Computed values

AlBN2 (P-3m1) | vdW-DF | unit cell volume (8 atoms) 103.3 Å³
W4C3 (I4/mmm) | r2SCAN+D3(BJ) | unit cell volume (14 atoms) 156.6 Å³ | volume per atom 11.18 Å³
Sn3C2Ge (P3m1) | PBE | unit cell volume 249.2 Å³ | number of formula units Z 2
VCo3 (P6_3/mmc) | r²SCAN | unit cell volume 259.9 Å³ | number of formula units Z 6
AgRa2ReS5O (I4mm) | PBEsol | unit cell volume 441.6 Å³ | number of formula units Z 2
BaSrSn (F-43m) | HSE12 | unit cell volume 558.3 Å³ | number of formula units Z 4
Ag5Zn4Sn (P4/mmm) | r²SCAN | unit cell volume 168.5 Å³ | number of atoms in the cell 10 | volume per atom 16.85 Å³
LaNiGa5 (P4/mmm) | HSE06 | unit cell volume (Z = 1) 131.5 Å³
SrGa6 (P4/mmm) | r2SCAN+SOC | unit cell volume 145.9 Å³ | number of formula units Z 1 | volume per atom 20.84 Å³
Ta4Sn (C2/m) | r²SCAN | unit cell volume 187.2 Å³ | number of atoms in the cell 10 | volume per atom 18.72 Å³
Mg6Pt5Cu (P2/m) | r²SCAN | unit cell volume (Z = 1) 185.0 Å³
Ca3MgB8O16 (P21) | r²SCAN | unit cell volume (56 atoms) 558.9 Å³
LaHg2Cd (Fm-3m) | PBEsol | unit cell volume (16 atoms) 388.1 Å³ | volume per atom 24.26 Å³
CaFe5As3 (P2_1/m) | r²SCAN | unit cell volume 272.7 Å³ | number of atoms in the cell 18
RbK2ScBr6 (R3) | rev-vdW-DF2 | unit cell volume (hexagonal axes) 1120 Å³ | number of formula units Z 3 | volume per atom 37.35 Å³
AgAuF7 (Imma) | PBE | unit cell volume (Z = 4) 664.2 Å³